HSE06@PBE run on tetragonal HfSnTe₄ (#82) finished: calculated energy gap = 0.6 eV